## TiPdGe/β-Ga₂O₃(100) stack
r2SCAN with HSE06 band edges results
remark: this method failed its lab check
φBn: 0.04 eV
φBp: 4.14 eV

## hexagonal MoTe₂(0001) contacted by Mo₂N(001)
r2SCAN+rVV10 with HSE06 band edges results
remark: this method failed a lab check: a barrier's change between two metals on one substrate
φBn: 0.258 eV
φBp: 0.951 eV

## Ba₄Ta₂O₉(0001) contacted by Cd(0001)
r2SCAN+rVV10 with HSE06 band edges results
remark: this method failed a lab check: a barrier's change between two metals on one substrate
φBn: 2.22 eV
φBp: 3.38 eV

## rutile-structured SiO₂(100) with a Sn(100) overlayer
r2SCAN+rVV10 with HSE06 band edges results
φBn: 2.05 eV